Within OFR2, tetragonal Cu5Sn2 (P4/mmm, no. 123) (fixed Pt5Sn2 cell) is found to have a D(E) averaged from about 0.2 eV below to about 0.2 eV above EF of 0.351 states/eV per atom.
MnAlSi (P4/nmm) (double counting: fixed, bands: pbesol, kelvin: 600) was studied in PBEsol+DMFT at 600 K with a fixed double counting, where its proportion of states on the magnetic ions at the poorer edge of the DMFT band gap, defined as 0 if the gap is absent or set by a broad band equals 0.00 %.
hexagonal La6CuAuAl6Si4 (P-62m, no. 189) ((0001) plane strained biaxially by +3%) was studied in r²SCAN, where its theoretical band-gap energy equals 0.00 eV.
Within r²SCAN, orthorhombic Co2Ni5Cu (Immm, no. 71) is found to have a number of electrons in occupied 3d states per Co atom of 7.7, a normalized first moment of the occupied Co 3d projected density of states about EF of -2.99 eV, a number of electrons in occupied 3d states per Ni atom of 8.8, a normalized first moment of the occupied Ni 3d projected density of states about EF of -2.26 eV, a number of electrons in occupied 3d states per Cu atom of 9.8 and a normalized first moment of the occupied Cu 3d projected density of states about EF of -2.90 eV.
Within r²SCAN, the (10-17) surface of LiNbO3-type zinc metastannate is found to have a surface energy γ of 1.63 J/m^2.
monoclinic Cs2PbBr4 (C2/m, no. 12) ((010) plane strained biaxially by +2%) was studied in r²SCAN, where its minimum optical phonon frequency ω_min at the Γ point (imaginary modes negative) equals 35.08 cm-1, its mean clamped-ion dielectric constant equals 3.291 and its n∞ (orientational average) equals 1.814.
monoclinic Sc3HfTi2N6 (C2/m, no. 12) was studied in r²SCAN, where its C44 equals 190 GPa, its C55 equals 188 GPa, its C66 equals 186 GPa, its C15 equals -7.2 GPa, its C25 equals 6.2 GPa and its C35 equals 0.9 GPa.
tetragonal TiFeGa5 (P4/mmm, no. 123) was studied in r²SCAN, where its maximum spin moment within an atomic sphere equals 1.79 μB.
Within r²SCAN, orthorhombic TaW2 (Fmmm, no. 69) is found to have a Drude plasma energy ħΩ_p of 6.92 eV, a vF,rms of 8.57 ×10⁵ m/s, an electrical resistivity times electron MFP of 9.40 ×10⁻¹⁶ Ω m², a minimum unscreened plasma frequency of 6.58 eV, a highest plasma frequency ωp in any direction of 7.18 eV and a ρλ along the most favorable axis of 8.67 ×10⁻¹⁶ Ω m².
orthorhombic Ge5Si2C (Cmm2, no. 35) (under 4 GPa pressure) was studied in HSE, where its minimum optical phonon frequency ω_min at the Γ point (imaginary modes negative) equals 91.13 cm-1.
Within r²SCAN, monoclinic CdTiGeO5 (C2/c, no. 15) is found to have a ΔHf of -2.26 eV per atom.
A substitutional carbon impurity at the oxygen site (C_O) in melt-quenched amorphous Al2SiO5 (site average, EF − EV = 0, references: C (graphite), O2 (molecule)) was studied in r²SCAN (remark: the same calculation in HSE06 failed its lab check; a learned potential made the glass), where its defect formation energy E_f in the +2 charge state equals 5.05 eV, its defect formation energy E_f in the +1 charge state equals 6.68 eV, its defect formation energy E_f in the 0 charge state equals 8.54 eV, its defect formation energy E_f in the -1 charge state equals 10.73 eV and its defect formation energy E_f in the -2 charge state equals 13.92 eV.
Within r2SCAN+rVV10, orthorhombic LaDyO3 (lanthanum dysprosium oxide) (Pnma, no. 62) is found to have a volumetric mass density of 7.67 g/cc and a formation energy with respect to competing phases of 13 meV per atom.
In the lab, GeS2 (phase not stated) shows a band gap of 3.4 eV. orthorhombic GeS2 (germanium disulfide) (Ibam, no. 72) was studied in HSE, where its theoretical band-gap energy equals 3.02 eV.
Within r²SCAN, monoclinic RaGdF5 (C2/c, no. 15) is found to have a ΔHf of -4.29 eV per atom.
trigonal Ge2ZnS2Te (P3m1, no. 156) (fixed Ge2SnS2Te cell) was studied in r²SCAN, where its minimum optical phonon frequency ω_min at the Γ point (imaginary modes negative) equals 33.15 cm-1.
Fr2TlYBr6 (Fm-3m) was studied in r2SCAN+rVV10, where its NN Y–Br separation equals 2.77 Å, its NN Tl–Br separation equals 3.12 Å and its NN Fr–Br separation equals 4.17 Å.
Within r2SCAN+U, rhombohedral BiNiSc2O6 (R3, no. 146) is found to have a Ni spin moment magnitude (with SOC) of 1.69 μB.
Within r²SCAN, Na3Cd2AuO6 (C2/m) is found to have a number of electrons in occupied 4d states per Cd atom of 9.9, an occupied Cd 4d band center relative to the valence band maximum of -6.43 eV, a number of electrons in occupied 5d states per Au atom of 8.2, an occupied Au 5d band center relative to the valence band maximum of -5.33 eV, a number of electrons in occupied 2p states per O atom of 5.1 and an occupied O 2p band center relative to the valence band maximum of -2.11 eV.
L12 Ni3Cu was studied in r²SCAN, where its real part of the dielectric function at 633 nm equals -12 and its imaginary dielectric function ε2(633 nm) equals 16.
orthorhombic ordered PbMg0.5Zn0.5S2 (Pmm2, no. 25) was studied in GGA-PBEsol, where its mh* (harmonic average over directions) equals 0.351 mₑ.
The 121Sb Mössbauer parameters of monoclinic RbSb (P2_1/c, no. 14) was studied in r2SCAN+rVV10, where its site-averaged isomer shift δIS (rel. to InSb) equals -0.42 mm/s.
InP(110) with a KTaO3(110) overlayer was studied in r2SCAN+rVV10 with HSE06 band edges, where its Ev(KTaO3) - Ev(InP) equals -3.46 eV and its Ec(KTaO3) - Ec(InP) equals -1.41 eV.
Within r²SCAN, monoclinic Sr6AlSi2 (C2/m, no. 12) is found to have a number of interstitial electrons per formula unit of 0.68.